DFT results

With r2SCAN+rVV10, we obtain for monoclinic RbAcSnS3 (space group P21/m) a Bader partial charge averaged over Rb sites of 0.83 e, a Bader partial charge averaged over Ac sites of 2.05 e, a Bader partial charge averaged over Sn sites of 0.87 e and a Bader partial charge averaged over S sites of -1.25 e.
With r2SCAN+rVV10 with HSE06 band edges, we obtain for a carbon-for-bismuth substitution in tetragonal Ca5Bi3F (space group I4/mcm) (Wyckoff position 8h (0.34, 0.84, 0), at the chemical potential limit most favourable to the defect) a formation energy with the Fermi level at midgap of 2.19 eV.
Calculations on F on O's site in SrO3 (space group Aea2) (site 8b at 0.12 0.14 0.62) with r2SCAN with HSE06 band edges (remark: further charges may be stable; Its formation energy is below zero at every Fermi level, so either the crystal takes up this defect in bulk, or a competing phase that would limit it isn't listed) yield an acceptor ionization energy (0/-1) of 1.72 eV and a (0/-1) CTL below the CBM of 2.76 eV.
Calculations on monoclinic Gd2W2O9 (space group P21/c) with r2SCAN meta-GGA yield a largest magnetic moment from the spin density integrated over an atomic sphere of 6.87 μB, a mean spin splitting ⟨ΔE_s⟩ of the filled bands (topmost 1 eV) of 0.007 eV and an average spin splitting in the lowest 1 eV of unoccupied states of 0.007 eV.
With r2SCAN meta-GGA, we obtain for orthorhombic SrLaAl3O7 (space group Cmm2) (at 600 kelvin) a frequency below which phonons contribute 50% of κ_L in 100 nm grains of 66 cm⁻¹ and a frequency below which phonons contribute 90% of κ_L in 100 nm grains of 442 cm⁻¹.
Calculations on tetragonal Ti2CN (space group P4/mmm) with r2SCAN meta-GGA yield a ⟨ε_2^inter⟩ (800–2500 nm) of 12.
Calculations on a configurationally random alloy of Hf0.733Np0.267N (space group Fm-3m) with r2SCAN meta-GGA yield a ΔH_mix of -4.0 meV per atom, a regular-solution coefficient of the mixing energy of -0.041 eV per shared site, a net spin magnetic moment per atom of 0.43 Bohr magnetons per atom, a crystal density of 13.92 g/cm3 and a deviation from Vegard's law, (V − V_Vegard)/V_Vegard of -0.7 %.
Calculations on monoclinic Ba2Sr5Ca2 (space group C2/m) with r2SCAN meta-GGA yield an electric field gradient V_zz at Ba of 3.57 ×10²¹ V/m², an electric field gradient asymmetry η at the barium nucleus of 0.83, a magnitude of C_Q(Ba) of 20.4 MHz and a highest Ba NQR frequency of 11.3 MHz.
With r2SCAN meta-GGA, we obtain for tetragonal YSc2Mg5 (space group I4/mmm) a ρλ product along the least favorable axis of 24.0 ×10⁻¹⁶ Ω m² and a spin polarisation of the current of 9 %.
With r2SCAN+U, we obtain for cubic ordered K0.25Li0.75MnF3 (space group Im-3) an electric field gradient V_zz at K of 0.00 ×10²¹ V/m², an electric field gradient V_zz at Li of 0.33 ×10²¹ V/m², an electric field gradient asymmetry η at the lithium nucleus of 0.09, a magnitude of C_Q(Li) of 0.315 MHz, a highest Li NQR frequency of 0.158 MHz and an electric field gradient V_zz at Mn of 0.99 ×10²¹ V/m².
With r2SCAN+U shifted to the HSE06 gap, we obtain for triclinic CaNi2(P2O7)2 (space group P1) a refractive index n (λ → ∞) of 2.29, an optical dielectric constant of 5.25, an index of refraction n for 589 nm light of 1.58, a double refraction at long wavelengths of 1.127, a birefringence (λ = 589 nm) of 0.811 and an energy at which direct absorption first reaches 1 per micrometre of 1.13 eV.
Calculations on trigonal VMo2Te4Se2 (space group P3m1) with HSE06 hybrid DFT yield a calculated energy band gap of 0.0 eV.
With r2SCAN+U, we obtain for Cu2NiF6 (space group C2/m) a B/G ratio of 2.69, a speed of sound (longitudinal) of 5.36 km/s, a transverse acoustic velocity of 2.67 km/s, an average speed of sound of 3.00 km/s, a Θ_D of 399 K and a theoretical minimum κ_L of 1.2 W/(m·K).
With HSE06+SOC, we obtain for free carriers (electrons) in monoclinic Y2WO6 (remark: The electrons are so heavy that they may hop rather than move in bands, which the calculation assumes) a maximum PF/τ at 300 K of 9.2 ×10¹⁰ W/(m K² s), a maximum PF/τ at 600 K of 10 ×10¹⁰ W/(m K² s) and a maximum PF/τ at 900 K of 9.2 ×10¹⁰ W/(m K² s).
With r2SCAN+U, we obtain for monoclinic Li2Mn2(PO4)3 (space group P21/c) a shear modulus of 53 GPa and an elastic modulus (E) of 127 GPa.
With r2SCAN+rVV10, we obtain for orthorhombic C15H11NS (space group Cmc21) a dE_g/dP of -181 meV/GPa, a calculated band-gap deformation potential dE_g/d ln V of 2.10 eV, a calculated direct band gap deformation potential ∂E_g,dir/∂ln V of 2.10 eV and a B of 11.6 GPa.
With r2SCAN+rVV10, we obtain for C8H7CoN3O2S2 (space group P-1) a net spin moment of 0.0 Bohr magnetons per atom.
With r2SCAN meta-GGA, we obtain for hexagonal KCr3Se3 (space group P63/m) (at 600 kelvin) a median speed of heat-carrying phonons along the lowest-κ direction of 1.1 km/s and a median relaxation time of heat-carrying phonons along the lowest-κ direction of 7.9 ps.
With r2SCAN with HSE06 band edges, we obtain for an oxygen vacancy defect in monoclinic YSc3O6 (space group P21/m) (Wyckoff 2e, x = 0.47, y = 0.25, z = 0.1) (remark: further charges may be stable) a ZPL energy for hole capture by the +1 charge state of 3.30 eV, a reorganisation energy λ for hole capture by a centre of charge +1 of 1.08 eV, an average phonon energy for hole capture in charge state +1 of 56 meV, a lower bound on the Huang–Rhys factor S for hole capture in charge state +1 of 19.2, a classical NMP hole-capture barrier (initial charge state +1) of 1.15 eV and a luminescence band maximum for radiative capture of a hole by the defect with charge +1 of 2.22 eV.
Calculations on cubic Bi3Pt3O11 (space group Pn-3) with r2SCAN meta-GGA yield a crystal density of 11.07 g/cm3, an energy relative to competing phases of -41 meV per atom, a cohesive energy per atom of 4.24 eV per atom and an electronic density of states at the Fermi level N(E_F) of 0.35 per eV per atom.
Calculations on orthorhombic ordered Hf0.2Zr0.8 (space group Immm) (biaxial ε_∥ = -2%, (010) plane) with HSE06 hybrid DFT yield a lowest zone-centre optic mode frequency (negative when imaginary) of 52.92 cm⁻¹.
Calculations on tetragonal Bi2NiO6 (space group P42/mnm) (start: HSE06) with G0W0 from HSE06 yield a HSE06+G0W0 band gap of 0.67 eV, a minimum direct quasiparticle gap within a single spin channel (G_0W_0, HSE06 starting point) of 0.7 eV, an exchange splitting of the conduction band minimum from G0W0 on top of HSE06 of 0.00 eV and a valence band edge spin splitting (HSE06+G0W0) of 0.00 eV.
With r2SCAN+rVV10, we obtain for orthorhombic CsRbPdBr4 (space group Pmmm) a calculated energy band gap of 1.6 eV.
With r2SCAN meta-GGA, we obtain for rhombohedral La2ZnIrO6 (space group R-3) a magnitude of C_Q(Zn) of 5.55 MHz, a highest Zn NQR frequency of 1.64 MHz, an electric field gradient V_zz at O of 9.31 ×10²¹ V/m², an electric field gradient asymmetry η at the oxygen nucleus of 0.20, a magnitude of C_Q(O) of 5.76 MHz and a highest O NQR frequency of 1.72 MHz.
With r2SCAN meta-GGA, we obtain for cubic La3Bi5O12 (space group I-43m) (at 600 kelvin) a third- to second-order force ratio F_3/F_2 in percent at classical thermal displacements of 23, a four-phonon percentage of the total scattering rate of heat-carrying phonons of 9 and a coherence contribution to lattice thermal conductivity in percent of 41.
Calculations on free carriers (electrons) in monoclinic BeAs2 (space group C2/c) with HSE06+SOC yield a Seebeck coefficient at 900 K and a carrier concentration of 1e+18 cm⁻³ of -578 uV/K, a Seebeck coefficient at 900 K and a carrier concentration of 1e+19 cm⁻³ of -470 uV/K, a Seebeck coefficient at 900 K and a carrier concentration of 1e+20 cm⁻³ of -278 uV/K and a Seebeck coefficient at 900 K and a carrier concentration of 1e+21 cm⁻³ of -109 uV/K.
Calculations on Sr3Pd7Al2 (space group R-3m) with r2SCAN meta-GGA yield a mean atomic volume of 20 A^3/atom.
Calculations on α-LiAlH4 with r2SCAN meta-GGA yield a bulk modulus B_0 of 15 GPa.
With r2SCAN+U, we obtain for Ca3CmTi4O12 (space group Pm) an abs(m_s) on Cm (SOC) of 6.21 μB, a size of the spin moment per titanium atom with spin-orbit interaction included of 0.19 μB and a net spin moment μ_S from a spin-orbit calculation of 5.83 μB per formula unit.
Calculations on tetragonal AlTa2O6 (space group P42/mnm) with HSE06 hybrid DFT (remark: without LO-TO splitting) yield a highest optical phonon frequency at Γ of 856 cm⁻¹.
Calculations on orthorhombic CaPdGa2Si (space group Cmcm) with r2SCAN meta-GGA yield a real part of the dielectric function at 633 nm of -1.1 and a dielectric loss factor ε″ at 633 nm wavelength of 19.
With SevenNet-l3i5 (machine-learned potential), we obtain for trigonal Hf2Ta3WC6 (space group P-3m1) a bulk modulus B_0 of 305 GPa.